Calculated properties

At the PET-OMAD-S (machine-learned potential) level, Nb2CuSi2 (Immm, orthorhombic) shows a unit cell volume of 143.6 Å³ and a number of formula units Z of 2.

According to DFT-r2SCAN, Sc2ZrGaC (P4/mmm) has a unit cell volume (5 atoms) of 89.23 Å³.

According to MACE-MPA-0 (machine-learned potential), HfTa (Cmmm) (remark: doubtful: it relaxed to a cell whose proportions differ from the given one's by over 8%) has a unit cell volume (4 atoms) of 80.15 Å³.

According to DFT-PBE, In3Ge2 (C2/m, monoclinic) has a unit cell volume of 241.8 Å³, a number of formula units Z of 2 and a volume per atom of 24.18 Å³.

According to r2SCAN+rVV10, Na2ZnSn2S6 (Fdd2) has a unit cell volume (88 atoms) of 2209 Å³ and a volume per atom of 25.10 Å³.

According to r2SCAN+rVV10, Cu2TaPN4 (Pc) has a unit cell volume of 175.4 Å³ and a number of atoms in the cell of 16.

At the r2SCAN+rVV10 level, MgMoF8 (P2_12_12, orthorhombic) shows a unit cell volume of 1014 Å³ and a number of atoms in the cell of 80.

According to DFT-PBEsol, rock-salt ZnS (Fm-3m, cubic) has a unit cell volume (8 atoms) of 126.6 Å³.

At the DFT-PBEsol level, Zr7TaCo2Ni2 (Cmm2, orthorhombic) shows a unit cell volume of 414.1 Å³ and a number of atoms in the cell of 24.

At the revPBE+D3 level, tetragonal Ta5Si3 shows a unit cell volume (Z = 4) of 491.5 Å³ and a volume per atom of 15.36 Å³.

According to DFT-PBEsol, Pb3Si7 (R3m, rhombohedral) has a unit cell volume (hexagonal axes) of 759.7 Å³, a number of atoms in the cell of 30 and a volume per atom of 25.32 Å³.

According to DFT-HSE06, BaMg2P2O8 (P-3, trigonal) has a unit cell volume (Z = 1) of 199.1 Å³ and a volume per atom of 15.31 Å³.

According to DFT-PBEsol, SrTiV2O8 (P-3m1, trigonal) has a unit cell volume (Z = 1) of 173.7 Å³.

According to HISS, AlPt (P4/mmm, tetragonal) has a unit cell volume (Z = 1) of 28.58 Å³ and a volume per atom of 14.29 Å³.

At the DFT-r2SCAN level, CeHf3N4 (R-3m, rhombohedral) shows a unit cell volume (hexagonal axes) of 300.7 Å³ and a number of formula units Z of 3.

According to DFT-PBE, AlLuO3 (P3m1, trigonal) has a unit cell volume of 60.50 Å³ and a number of formula units Z of 1.